Ta2TiW8 (space group C2/m, #12) by r²SCAN -> ρλ along the worst axis 12.4 ×10⁻¹⁶ Ω m²
Ge2PdSrZn (space group I-4m2, #119) by r²SCAN -> ρλ along the worst axis 16.6 ×10⁻¹⁶ Ω m²
LaAl8 (space group I4/mmm) by r²SCAN -> ρλ along the worst axis 11.4 ×10⁻¹⁶ Ω m²
AsNiP2Si (space group Cm, #8) by r²SCAN -> ρλ along the worst axis 21.4 ×10⁻¹⁶ Ω m²
Al2Co2Mn2NiPt (space group P-4m2, #115) by r²SCAN -> ρλ along the worst axis 15.7 ×10⁻¹⁶ Ω m², spin polarization of the current 100 %
Mg3Pt12Ti (space group P4/mmm, #123) by r²SCAN -> ρλ along the worst axis 14.8 ×10⁻¹⁶ Ω m²
Bi3SbTi2 (space group Fmm2, #42) by r²SCAN -> ρλ along the worst axis 49.2 ×10⁻¹⁶ Ω m²
LaPd4Si4Sr (space group P4/mmm, #123) by r²SCAN -> ρλ along the worst axis 12.6 ×10⁻¹⁶ Ω m²